DFT results

formula  space group  lab value  functional  bulk modulus [GPa]
LaScSe3  Pnma, no. 62  -  r2SCAN meta-GGA  65
AuBa2Bi  Fm-3m, no. 225  -  r²SCAN+rVV10  35
Al3Ge2RhScY2  Amm2, no. 38  -  r2SCAN meta-GGA  104
Ca5Tl4Sn  P4/mmm  -  MACE-MPA-0 (machine-learned potential)  30
AuSnZr6  Pm-3, no. 200  -  DFT (PBEsol)  121
C14H12CdN8S2  C2/c, no. 15  -  r²SCAN+rVV10  16
B2MoO6  C2, no. 5  -  r2SCAN meta-GGA  61
nickeline (NiAs)  P63/mmc  -  r2SCAN meta-GGA  149
theta-Al2O3  C2/m  Al2O3 (corundum, R-3c): bulk modulus = 251 GPa  r²SCAN+rVV10  207
TeZr3  Pm-3n, no. 223  -  DFT (PBEsol)  109
AsNa2O4Y  P2/m, no. 10  -  MACE-MPA-0 (machine-learned potential)  87
AgCo4Cu  Amm2, no. 38  -  DFT (PBEsol)  189
Ca3Rh4Si4  I-43m, no. 217  -  r2SCAN meta-GGA  122
Ru2ZrGe  Fm-3m  -  r2SCAN meta-GGA  223
Al4Au3GeLa2  P4mm, no. 99  -  r2SCAN meta-GGA  98
FeSe5Th2  C2/c, no. 15  -  r2SCAN meta-GGA  75
As15In16Si  I-43m, no. 217  -  r²SCAN+rVV10  59
Ca2CuFeO3Se  P4/nmm, no. 129  -  r2SCAN meta-GGA  103
IrPd2Se6  C2/m, no. 12  -  r²SCAN+rVV10  66
rock-salt holmium monotelluride  Fm-3m, no. 225  -  r²SCAN+rVV10  74
AlMg2NaTe4  I-42m, no. 121  -  DFT (PBEsol)  31
Ho2Th  Immm, no. 71  -  r2SCAN meta-GGA  46
AgAu9In2  P4/mmm, no. 123  -  r2SCAN meta-GGA  132
La9YIn2  P4/mmm  -  r2SCAN meta-GGA  32
Mg8RhBi2  C2/m  -  r2SCAN meta-GGA  42
NiO6SrTe  P312, no. 149  -  r²SCAN+U  112
gadolinium pyrogermanate (Gd2Ge2O7)  C2/m, no. 12  -  rigid-ion Morse (force field)  106
In3Pt2Sc2Ti  Amm2, no. 38  -  r2SCAN meta-GGA  112
ScIrRuB2  I-4m2  -  r2SCAN meta-GGA  184
O8P2SrZr  P-3m1, no. 164  -  r2SCAN meta-GGA  78
CuInLa2S5  Cmc2_1, no. 36  -  r2SCAN meta-GGA  84
LaRhZn2  Cmcm, no. 63  -  r2SCAN meta-GGA  76